Calculated properties

Task: estimate the r2SCAN+rVV10 result for KCo2O4 in P21/m, monoclinic.
Answer: conventional cell volume 167.7 Å³ and number of atoms in the cell 14

Q: What does HSE06 give for Cs4GeO4 in C2/c, monoclinic?
A: The conventional cell volume (36 atoms) is 887.8 Å³.

Task: estimate the PET-OMat-S (machine-learned potential) result for AgAuCu3Al5 in Cm, monoclinic.
Answer: conventional cell volume 309.5 Å³ and number of formula units Z 2

Q: What does r2SCAN+rVV10 give for La2ScSi2 in P4/mbm?
A: The conventional cell volume is 253.5 Å³, the number of formula units Z is 2 and the volume per atom is 25.35 Å³.

Q: What does PBEsol give for Be3MnAu3Ag in R3?
A: The conventional cell volume (hexagonal axes) is 322.6 Å³, the number of formula units Z is 3 and the volume per atom is 13.44 Å³.

Task: estimate the PBEsol result for Zn3MnO4 in Pmmm, orthorhombic.
Answer: conventional cell volume 79.47 Å³ and number of atoms in the cell 8

Task: estimate the PBE result for Ti in Im-3m, cubic.
Answer: conventional cell volume 34.37 Å³, number of atoms in the cell 2 and volume per atom 17.18 Å³

Task: estimate the r2SCAN result for ordered Mg0.75Zn0.25Te in Cmmm, orthorhombic.
Answer: conventional cell volume (16 atoms) 415.5 Å³

Q: What does PBEsol give for Li6Ni2CuN3 in R-3, rhombohedral?
A: The conventional cell volume (hexagonal axes) is 379.8 Å³ and the number of formula units Z is 3.

Task: estimate the r2SCAN+U result for Sr3NiO5 in C2/m.
Answer: conventional cell volume (36 atoms) 511.2 Å³

Q: What does PBEsol give for Cd3In in Pm-3m, cubic?
A: The conventional cell volume (Z = 1) is 87.98 Å³ and the volume per atom is 22.00 Å³.

Q: What does PBEsol give for ordered Ga0.6Al0.4P0.2Sb0.6As0.2 in Cm, monoclinic?
A: The conventional cell volume (20 atoms) is 519.4 Å³.

Q: What does LDA+SOC give for UNi5 in F-43m, cubic?
A: The conventional cell volume is 288.3 Å³ and the number of atoms in the cell is 24.

Q: What does r2SCAN give for Fe in Fm-3m (remark: doubtful)?
A: The conventional cell volume is 39.69 Å³, the number of atoms in the cell is 4 and the volume per atom is 9.924 Å³.

Task: estimate the PBE result for HfMo2N3 in P-3m1, trigonal.
Answer: conventional cell volume (Z = 2) 128.1 Å³

Task: estimate the PBEsol result for CrFeGe in P-62m, hexagonal.
Answer: conventional cell volume (9 atoms) 111.0 Å³

Q: What does HSE06 give for Zr5Cd in Cmmm?
A: The conventional cell volume (Z = 2) is 272.8 Å³.

Q: What does r2SCAN give for Y3Al in Pm-3m?
A: The conventional cell volume (4 atoms) is 109.5 Å³ and the volume per atom is 27.38 Å³.

Task: estimate the r2SCAN+rVV10 result for Li5Pt2 in Ibam.
Answer: conventional cell volume 404.9 Å³ and number of formula units Z 4

Task: estimate the r2SCAN+U result for Sr7Cu16GaO24 in P1.
Answer: conventional cell volume 623.5 Å³ and number of formula units Z 1

Task: estimate the GAM result for TaRu4Ge3 in I4/mmm, tetragonal.
Answer: conventional cell volume 226.9 Å³ and number of formula units Z 2

Task: estimate the MACE-MPA-0 (machine-learned potential) result for Na2YAgI6 in R3, rhombohedral.
Answer: conventional cell volume (hexagonal axes, Z = 3) 1238 Å³

Task: estimate the r2SCAN result for Y2Pt3AuAl2 in P3m1, trigonal.
Answer: conventional cell volume (8 atoms) 152.0 Å³ and volume per atom 19.00 Å³

Task: estimate the r2SCAN result for TlNbS3 in P63mc, hexagonal.
Answer: conventional cell volume (10 atoms) 254.0 Å³